DFT results

| Formula | Space group | Case | Functional | Remark | Result |
|---|---|---|---|---|---|
| Ba2NiAs2 | C2/c | - | r2SCAN | - | E_f -1.00 eV per atom |
| BaGa₂Po₄ | No. 97 | - | r2SCAN+rVV10 | - | formation energy relative to the convex hull 6 meV/atom; cohesive energy (E_coh) 3.28 eV per atom; density 7.12 g/cc; ΔEf with SOC -0.607 eV per atom |
| Ti2InAl | Pmmn | - | r2SCAN | - | magnetic moment per atom 0.00 μB per atom |
| Rh₃Zn₂Al | No. 65 | - | r2SCAN | - | aluminum electric field gradient (Vzz) 0.06 ×10²¹ V/m²; EFG asymmetry parameter η at the Al site 0.79; magnitude of CQ(Al) 0.228 MHz; highest Al NQR frequency 0.063 MHz |
| (221) Nb₆AlSn surface | No. 200 | - | r2SCAN | - | surface energy σ 2.06 J m⁻² |
| C21H21ClO3Sn | R3 | - | r2SCAN+rVV10 | - | formation energy relative to the convex hull 231 meV/atom; cohesive energy (E_coh) 4.90 eV per atom; density 1.67 g/cc; ΔEf with SOC -0.125 eV per atom |
| Sc₃RuAl₃Sn₂ | No. 189 | - | r2SCAN | - | 5s orbital population per Sn atom (occupied states) 1.3; Sn 5s-band center vs. EF (occupied states) -8.11 eV; 5p orbital population per Sn atom (occupied states) 3.2; Sn 5p-band center vs. EF (occupied states) -2.92 eV |
| shandite Co₃Sn₂Se₂ | - | neutral Co on the Se site, supercell of 28 atoms | HISS | doubtful | net spin magnetic moment per cell 18.99 Bohr magnetons |
| Ba3MnSb2O6 | P-3m1 | - | r2SCAN+U | - | vibrational free energy at 50 K 41 meV/atom; vibrational free energy at 100 K 38 meV/atom; vibrational free energy at 200 K 21 meV/atom; vibrational free energy at 298 K -5 meV/atom; vibrational free energy at 600 K -127 meV/atom; vibrational free energy at 1000 K -347 meV/atom |
| AuGaCl₄ | No. 2 | - | PBEsol+D3(BJ) | - | computed Eg (direct) 2.673 eV |
| Cs₂Ba₂PuO₆ | No. 12 | - | r2SCAN | - | E_f -2.56 eV per atom |
| Ta3Al3B | Fd-3m | - | r2SCAN | - | minimum Ta–B interatomic distance 2.23 Å; shortest Al–Al bond length 2.60 Å |